[r2SCAN meta-GGA] In3Al5O12 (space group Ia-3d, no. 230): average net Bader charge per In atom = 2.01 e, average net Bader charge per Al atom = 2.57 e, average net Bader charge per O atom = -1.57 e
[r2SCAN meta-GGA] NaNd2OsO6 (space group P21/c): average net Bader charge per Na atom = 0.86 e, average net Bader charge per Nd atom = 2.22 e, average net Bader charge per Os atom = 2.29 e, average net Bader charge per O atom = -1.26 e
[r2SCAN meta-GGA] CuAg5Ga4 (space group C2/m, no. 12): average net Bader charge per Cu atom = -0.11 e, average net Bader charge per Ag atom = -0.06 e, average net Bader charge per Ga atom = 0.10 e
[r2SCAN meta-GGA] Cu2Au6Al (space group Fmmm, no. 69): average net Bader charge per Cu atom = 0.36 e, average net Bader charge per Au atom = -0.46 e, average net Bader charge per Al atom = 2.03 e
[r2SCAN+rVV10] Cs3KAu2Sb2 (space group Pm, no. 6): average net Bader charge per Cs atom = 0.71 e, average net Bader charge per K atom = 0.77 e, average net Bader charge per Au atom = -0.71 e, average net Bader charge per Sb atom = -0.74 e
[r2SCAN meta-GGA] LiCaInN2 (space group P21/c): average net Bader charge per Li atom = 0.86 e, average net Bader charge per Ca atom = 1.47 e, average net Bader charge per In atom = 1.28 e, average net Bader charge per N atom = -1.80 e
[r2SCAN+U] Rb2LiPuBr6 (space group P21/c, no. 14): average net Bader charge per Rb atom = 0.87 e, average net Bader charge per Li atom = 0.92 e, average net Bader charge per Pu atom = 1.94 e, average net Bader charge per Br atom = -0.77 e
[r2SCAN meta-GGA] K2AuH3 (space group C2/c, no. 15): average net Bader charge per K atom = 0.80 e, average net Bader charge per Au atom = -0.32 e, average net Bader charge per H atom = -0.42 e
[r2SCAN meta-GGA] LiLa2Pt4Ge3 (space group P-4m2, no. 115): average net Bader charge per Li atom = 0.85 e, average net Bader charge per La atom = 1.66 e, average net Bader charge per Pt atom = -1.18 e, average net Bader charge per Ge atom = 0.19 e
[r2SCAN+rVV10] K2AgI4 (space group P21/m, no. 11): average net Bader charge per K atom = 0.84 e, average net Bader charge per Ag atom = 0.30 e, average net Bader charge per I atom = -0.49 e
[r2SCAN meta-GGA] IrNb3(PO4)6 (space group R3): average net Bader charge per Ir atom = 1.75 e, average net Bader charge per Nb atom = 3.03 e, average net Bader charge per P atom = 3.91 e, average net Bader charge per O atom = -1.43 e
[r2SCAN+rVV10] Cs4AuH2Cl (space group P2/m, no. 10): average net Bader charge per Cs atom = 0.79 e, average net Bader charge per Au atom = -0.78 e, average net Bader charge per H atom = -0.76 e, average net Bader charge per Cl atom = -0.85 e
[r2SCAN meta-GGA] Ca3MnP3 (space group Imm2, no. 44): average net Bader charge per Ca atom = 1.43 e, average net Bader charge per Mn atom = 0.74 e, average net Bader charge per P atom = -1.68 e
[r2SCAN meta-GGA] K2Na2F5 (space group C2/m, no. 12): average net Bader charge per K atom = 0.88 e, average net Bader charge per Na atom = 0.90 e, average net Bader charge per F atom = -0.71 e
[r2SCAN meta-GGA] AgGa3Al2 (space group C2/m, no. 12): average net Bader charge per Ag atom = -0.42 e, average net Bader charge per Ga atom = -0.14 e, average net Bader charge per Al atom = 0.43 e
[r2SCAN+rVV10] KCdRuCl6 (space group P312, no. 149): average net Bader charge per K atom = 0.87 e, average net Bader charge per Cd atom = 1.21 e, average net Bader charge per Ru atom = 1.24 e, average net Bader charge per Cl atom = -0.55 e
[r2SCAN+rVV10] C8H11NO3S2 (space group P-1, no. 2): average net Bader charge per C atom = 0.33 e, average net Bader charge per H atom = 0.07 e, average net Bader charge per O atom = -1.03 e, average net Bader charge per N atom = -0.75 e, average net Bader charge per S atom = 0.18 e
[r2SCAN meta-GGA] Sc4BiSbN (space group Cmcm): average net Bader charge per Sc atom = 1.47 e, average net Bader charge per Bi atom = -1.86 e, average net Bader charge per Sb atom = -2.00 e, average net Bader charge per N atom = -2.02 e
[r2SCAN+rVV10] beta-lead(II) oxide (space group Pbcm, no. 57): average net Bader charge per Pb atom = 1.24 e, average net Bader charge per O atom = -1.24 e
[r2SCAN meta-GGA] Rb2Sr(SeO3)2 (space group R-3m, no. 166): average net Bader charge per Rb atom = 0.88 e, average net Bader charge per Sr atom = 1.65 e, average net Bader charge per Se atom = 1.94 e, average net Bader charge per O atom = -1.22 e
[r2SCAN meta-GGA] Mg2Pd6Ag (space group P42/mnm, no. 136): average net Bader charge per Mg atom = 1.61 e, average net Bader charge per Pd atom = -0.50 e, average net Bader charge per Ag atom = -0.21 e
[r2SCAN meta-GGA] ScMg5Cu6 (space group Cmmm, no. 65): average net Bader charge per Sc atom = 1.49 e, average net Bader charge per Mg atom = 1.55 e, average net Bader charge per Cu atom = -1.54 e
[r2SCAN meta-GGA] Cu7Au3Al4 (space group C2/m): average net Bader charge per Cu atom = -0.41 e, average net Bader charge per Au atom = -1.26 e, average net Bader charge per Al atom = 1.65 e
[r2SCAN+U] MnHPO3 (space group P21/c, no. 14): average net Bader charge per Mn atom = 1.61 e, average net Bader charge per H atom = -0.59 e, average net Bader charge per P atom = 3.67 e, average net Bader charge per O atom = -1.56 e
[r2SCAN meta-GGA] CaLaCuGa (space group F-43m, no. 216): average net Bader charge per Ca atom = 1.32 e, average net Bader charge per La atom = 1.23 e, average net Bader charge per Cu atom = -1.09 e, average net Bader charge per Ga atom = -1.47 e
[r2SCAN meta-GGA] Mg3IrGa3Ge2 (space group P-62m): average net Bader charge per Mg atom = 1.61 e, average net Bader charge per Ir atom = -2.05 e, average net Bader charge per Ga atom = 0.16 e, average net Bader charge per Ge atom = -1.64 e
[r2SCAN meta-GGA] Zr4Zn2S (space group C2/m, no. 12): average net Bader charge per Zr atom = 1.19 e, average net Bader charge per Zn atom = -1.47 e, average net Bader charge per S atom = -1.84 e
[r2SCAN meta-GGA] Zr2NbAl (space group Cmcm, no. 63): average net Bader charge per Zr atom = 0.81 e, average net Bader charge per Nb atom = -0.60 e, average net Bader charge per Al atom = -1.01 e
[r2SCAN+rVV10] C13H24N2O (space group P2/c): average net Bader charge per C atom = 0.23 e, average net Bader charge per H atom = 0.04 e, average net Bader charge per O atom = -1.30 e, average net Bader charge per N atom = -1.30 e
[r2SCAN meta-GGA] K3BeH5 (space group I4/mcm, no. 140): average net Bader charge per K atom = 0.80 e, average net Bader charge per Be atom = 1.61 e, average net Bader charge per H atom = -0.80 e
[r2SCAN meta-GGA] Mg5Rh6In (space group Immm, no. 71): average net Bader charge per Mg atom = 1.59 e, average net Bader charge per Rh atom = -1.41 e, average net Bader charge per In atom = 0.50 e
[r2SCAN+U] InGaNpCl6 (space group P42nm, no. 102): average net Bader charge per In atom = 0.85 e, average net Bader charge per Ga atom = 0.79 e, average net Bader charge per Np atom = 2.35 e, average net Bader charge per Cl atom = -0.67 e